DFT results

Fe₂Co in P2₁/m; r2SCAN; magnetic moment per formula unit: 7.27 μB
M'-LuTaO₄; r2SCAN+rVV10; magnetic moment per formula unit: 0.00 μB
Na₃P₁₁ in Pbcn; HSE06; magnetic moment per formula unit: 0.00 μB
Co3Pt in P21/m; r2SCAN; magnetic moment per formula unit: 6.0 μB